Simulation summary

| Compound | Symmetry | Theory | Remark | Energy per atom referenced to the I-4m2 structure [meV atom⁻¹] |
|---|---|---|---|---|
| Ir2PtNi | P4/mmm | vdW-DF2 | doubtful: it includes the strain energy of another functional's geometry | 53.18 |